1. WTiS2Se2 [P-6m2, No. 187]: HSE06+D3(BJ) conventional cell volume (6 atoms) 111.0 Å³
2. CsGaO2 [Ima2, No. 46]: r²SCAN volume of the conventional unit cell (16 atoms) 286.7 Å³
3. titanium dioxide-II: revPBE unit cell volume (Z = 4) 127.9 Å³
4. H6Si2O [P21, No. 4]: r2SCAN+D4 conventional cell volume 217.6 Å³, number of atoms in the cell 18
5. Na2Ni5CoO12 [P2/m]: r2SCAN+U cell volume 227.0 Å³, number of formula units Z 1, volume per atom 11.35 Å³
6. CrVO4-type VPO4 [Cmcm]: r2SCAN+U conventional cell volume 258.2 Å³, number of formula units Z 4
7. SiGe [C2/c, No. 15]: GGA-PBEsol unit cell volume 340.7 Å³, number of formula units Z 8
8. K2CrOCl5 [Cm, No. 8]: r²SCAN cell volume (18 atoms) 473.1 Å³, volume per atom 26.29 Å³
9. LiMoN2 [R3m, No. 160]: r2SCAN+rVV10 unit cell volume (hexagonal axes, Z = 3) 114.4 Å³, volume per atom 9.530 Å³
10. MnPt4 [I4/m, No. 87]: r²SCAN conventional cell volume (Z = 2) 151.2 Å³, volume per atom 15.12 Å³
11. BaCa2Al2Ge2 [Immm]: r²SCAN conventional cell volume 381.4 Å³, number of atoms in the cell 14, volume per atom 27.24 Å³
12. CdF [I4/mmm]: HSE volume of the conventional unit cell 139.7 Å³, number of atoms in the cell 8